Computed values

Formula	Symmetry	Case	Functional	Remark	net spin magnetic moment per cell [Bohr magnetons]	Maximum local spin moment [Bohr magnetons]
Al3PAs2	P3m1	phosphorus-site germanium, +1.2% equibiaxial strain in (0001) ∥ cubic {111}, replacing 1 in every 4	PBE0	doubtful	0.500	0.113
rubidium fluoride (RbF)	P6_3/mmc	neutral fluorine vacancy, supercell of 32 atoms	DFT (PBE)	doubtful: the moment doesn't fit the electron count, so bands are partly filled on this k-mesh	0.890	0.016
ordered Ga0.5Al1.5O3	R-3	gallium-site germanium, 1/4 substitution	DFT (PBE)	-	0.966	0.332
nickelous bromide (NiBr2)	R-3m	nickel-site indium, with 8.33% indium	PBE+D3(BJ)	-	21	1.351
ordered WS0.5Se1.5	P3m1	neutral tungsten vacancy (next to 6 Se), supercell of 24 atoms	rVV10	doubtful: the moment doesn't fit the electron count, so bands are partly filled on this k-mesh	0.724	0.070
Al3ScO6	R3	neutral aluminum vacancy (site 3 of 3), supercell of 40 atoms	LAK	-	3	0.454
molybdenum(IV) selenide (MoSe2)	-	molybdenum-site vanadium in a sheet, with 25% vanadium	PW91	doubtful: the moment doesn't fit the electron count, so bands are partly filled on this k-mesh	0.520	0.246
chalcopyrite SnMgAs2	I-42d	magnesium-site antimony, 1/8 substitution	TPSS	doubtful	0.016	0.002
anhydrous lithium hydroxide (LiOH)	P4/nmm	lithium-site palladium, biaxial ε∥ = -1% on (001), doping level 1/8	PBE+D3(BJ)	-	1	0.674
GaAlN2	P1	C substituting for N (site 3 of 6), 1 in 12	r2SCAN meta-GGA	-	0.998	0.327
ordered Hf0.5Zr0.5O2	Pc	oxygen-site nitrogen (site 4 of 4), 1/16 substitution	DFT (PBEsol)	-	1	0.477
In4GaAlN6	P3m1	neutral N vacancy (site 6 of 6), 36-atom cell	DFT (PBE)	doubtful	0.000	0.000
α-cristobalite germanium(IV) oxide	P4_12_12	oxygen-site fluorine, 1/16 substitution	r2SCAN meta-GGA	-	1	0.137
Zn2HgCd2S5	R3m	zinc-site silver (site 2 of 2), 1/8 substitution	r2SCAN+D3(BJ)	doubtful	0.434	0.084
ordered Hf0.75Zr0.25O2	I-42m	neutral hydrogen in an interstitial position, supercell of 24 atoms	RPBE	doubtful	0.321	0.062
ordered Cd0.5Hg0.5I2	P-4m2	iodine-site tellurium (next to 2 Cd), with 12.5% tellurium	HSE06@PBE	doubtful	1	0.324